DFT results

Q: What does r²SCAN give for LaCuSi (P-6m2)?
A: The conventional cell volume is 64.29 Å³, the number of atoms in the cell is 3 and the volume per atom is 21.43 Å³.

Q: What does HSE give for Bi2Th2O6Se (I4/mmm)?
A: The unit cell volume is 360.8 Å³ and the number of formula units Z is 2.